| Compound | Space group | Case | Functional | Remark | Result |
|---|---|---|---|---|---|
| ZnMoO4 | P2/c | - | r2SCAN meta-GGA | - | first-order pressure coefficient of the electronic gap -9.2 meV/GPa; calculated V(dE_g/dV) 1.32 eV; calculated volume deformation potential of the minimum direct band gap 1.08 eV; bulk modulus 144 GPa |
| ilmenite-type KSbO3 | - | - | r2SCAN with spin–orbit coupling | - | valence-band spin splitting 0.00 meV; spin-splitting parameter α of the valence band 0.00 eV Å; conduction-electron spin splitting 0.00 meV; coefficient α of the linear-in-k spin splitting in the conduction band 0.00 eV Å |
| trigonal Zr-Ni-Zn-Al compound Zr2Ni4ZnAl | P-3m1 | - | PET-OMat-S (machine-learned potential) | - | bulk modulus K 145 GPa |
| trigonal Hf2SnS5Se | P3m1 | - | r2SCANh | - | calculated Eg^dir 2.311 eV |
| tetragonal ordered Mg0.5Cd0.5Se | P-4m2 | - | r2SCAN+rVV10 and r2SCAN | - | conduction-band Fröhlich electron–phonon coupling constant 0.606; electron-polaron binding energy Eb 18 meV; effective mass of the electron polaron 0.19 m_e; hole polaron coupling constant (Froehlich alpha) 1.31; hole polaron stabilization energy 40 meV; m* (hole polaron) 1.0 m_e |
| cubic Zr-Ti-Mn-Ir compound ZrTiMnIr | F-43m | - | r2SCAN meta-GGA | - | Re(ε) at 633 nm 16; optical dielectric constant (imaginary part, 633 nm) 33 |
| cubic YbHg (110)/tetragonal InGaSb2 (112) [zincblende (110)] stack | - | - | r2SCAN+rVV10 | this method failed a lab check: work of separation | ideal work of separation (W_sep) 1.40 J/m² |
| rhombohedral Na3MoO3F3 | R3 | mobile electrons | r2SCAN with spin–orbit coupling | - | Seebeck coefficient S at T = 600 K and doping concentration 1e+18 cm⁻³ -728 μV K⁻¹; Seebeck coefficient S at T = 600 K and doping concentration 1e+19 cm⁻³ -530 μV K⁻¹; Seebeck coefficient S at T = 600 K and doping concentration 1e+20 cm⁻³ -332 μV K⁻¹; Seebeck coefficient S at T = 600 K and doping concentration 1e+21 cm⁻³ -143 μV K⁻¹ |
| orthorhombic CaBi2SnO8 (calcium bismuth tin oxide) | Cmmm | - | HSE06 hybrid DFT | - | calculated band gap Eg 1.00 eV |
| orthorhombic RuOF2 | Immm | - | r2SCAN+rVV10 | - | in-plane electron effective mass 0.33 m_e; electron effective mass for density of states calculations 6.4 m_e; Nc at 300 K 4.1e+20 per cm³; separation between the lowest conduction band and the next one of the same spin 0.04 eV; effective mass (holes) 0.43 m_e; in-plane mh* 0.29 m_e |
| rhombohedral TiSb3(PO4)6 | R3 | - | r2SCAN+U | - | shortest P–O distance 1.51 Å; shortest Ti–O distance 1.93 Å; shortest Sb–O distance 1.94 Å |
| rhombohedral Cu3Mo4O12 (copper molybdenum oxide) | R-3 | - | r2SCAN+U | - | ratio of bulk to shear moduli (K/G) 2.24; longitudinal acoustic velocity 7.63 km s⁻¹; S-wave velocity VS 4.04 km s⁻¹; mean sound speed 4.51 km s⁻¹; θ_Debye 604 K; κL,min 1.8 W/m-K |